Computed values

According to r2SCAN+rVV10, CePdIn4 in Cmcm has a cell volume V (Z = 4) of 561.4 Å³ and a volume per atom of 23.39 Å³.

According to SevenNet-l3i5 (machine-learned potential), Zr4HfO10 in Immm has a volume of the conventional unit cell of 338.6 Å³, a number of formula units Z of 2 and a volume per atom of 11.29 Å³.

At the r2SCAN+rVV10 level, K2GeSeTe in P21/m shows a unit-cell volume (10 atoms) of 353.0 Å³ and a volume per atom of 35.30 Å³.

At the r2SCAN meta-GGA level, HfZrTiNi4AsP3 in Pm shows a cell volume V of 157.4 Å³ and a number of formula units Z of 1.

According to r2SCAN meta-GGA, CsKPtP2 in Cmcm has a volume of the unit cell (20 atoms) of 571.0 Å³ and a volume per atom of 28.55 Å³.

According to r2SCAN+rVV10, CdInAlCl6 in P312 has a cell volume of 247.4 Å³ and a number of atoms in the cell of 9.

According to optB88-vdW, Au2Cu3 in R-3m has a unit cell volume (hexagonal axes) of 231.2 Å³, a number of atoms in the cell of 15 and a volume per atom of 15.42 Å³.

At the DFT (PBEsol) level, Nb3Co2RuSi3 in P3m1 shows a volume of the unit cell of 139.0 Å³ and a number of atoms in the cell of 9.

According to r2SCAN meta-GGA, Sn2SiGeO8 in Cmmm has a unit cell volume of 246.0 Å³ and a number of formula units Z of 2.

At the r2SCAN meta-GGA level, Li2C2N2SeS in P1 shows a unit cell volume (8 atoms) of 174.7 Å³.

According to r2SCAN meta-GGA, NbWCu2Al4 in C2 has a volume of the conventional unit cell of 699.3 Å³, a number of formula units Z of 6 and a volume per atom of 14.57 Å³.

At the DFT-LDA level, Ru2AsO in Pmm2 shows a cell volume (Z = 1) of 50.00 Å³ and a volume per atom of 12.50 Å³.

According to r2SCAN meta-GGA, Hf2NbSb2 in P4/nmm has a unit-cell volume (Z = 2) of 217.6 Å³.

At the r2SCAN meta-GGA level, BaCa2Ti2O7 in I4/mmm shows a volume of the conventional unit cell of 303.1 Å³, a number of atoms in the cell of 24 and a volume per atom of 12.63 Å³.

At the r2SCAN meta-GGA level, ReAlSi in P4/mmm shows a unit-cell volume of 80.70 Å³ and a number of formula units Z of 2.

At the r2SCAN meta-GGA level, Zr4HfC2N3 in I4/mmm shows a conventional cell volume (20 atoms) of 247.0 Å³ and a volume per atom of 12.35 Å³.

According to DFT (PBEsol), InBN2 in I-42d has a cell volume of 152.4 Å³ and a number of atoms in the cell of 16.

At the PET-OMat-S (machine-learned potential) level, BaAg4Sn in F-43m shows a cell volume (24 atoms) of 564.9 Å³.

At the r2SCAN meta-GGA level, Ag3BO3 in R-3c shows a volume of the conventional unit cell (hexagonal axes, 84 atoms) of 1144 Å³.

At the r2SCAN+rVV10 level, SrIBr in P21/c shows a cell volume (12 atoms) of 467.2 Å³.

At the HSE12s level, Hg4Sn3PbS4 in P3m1 (remark: doubtful: it relaxed to a cell whose proportions differ from the given one's by over 8%) shows a cell volume (12 atoms) of 343.4 Å³.

According to DFT (PBEsol), Cu2P2O7 in P21/c has a volume of the conventional unit cell of 238.9 Å³ and a number of formula units Z of 2.

According to DFT (PBEsol), HfGeO4 in P21/c has a conventional cell volume (12 atoms) of 131.8 Å³.

According to r2SCAN+rVV10, Bi2Pd5Te6Br2 in P-3m1 has a volume of the conventional unit cell (Z = 1) of 379.9 Å³.

According to HSE06+D3, Mg5SeS4 in C2/m has a cell volume (20 atoms) of 344.6 Å³.

According to MACE-MPA-0 (machine-learned potential), CoRuCu2Al8 in I4/mmm has a unit-cell volume of 385.3 Å³, a number of atoms in the cell of 24 and a volume per atom of 16.05 Å³.

According to DFT-LDA, V4AuSiC2 in P-6m2 has a unit cell volume (Z = 1) of 91.07 Å³.

According to PET-OMAD-S (machine-learned potential), TaZrW2C4 in P2/m has a conventional cell volume (8 atoms) of 87.27 Å³.

At the DFT (PBEsol) level, ZrIrNi in P21/m shows a unit cell volume of 93.41 Å³ and a number of atoms in the cell of 6.

According to DFT (PBEsol), cubic perovskite RbMgF3 in Pm-3m has a unit cell volume (5 atoms) of 67.08 Å³ and a volume per atom of 13.42 Å³.

At the r2SCAN meta-GGA level, Sr2Mg3InSn4 in P-4m2 shows a cell volume of 285.8 Å³, a number of atoms in the cell of 10 and a volume per atom of 28.58 Å³.

At the r2SCAN+rVV10 level, Al2Te5 in C2/c shows a volume of the conventional unit cell of 3824 Å³ and a number of formula units Z of 16.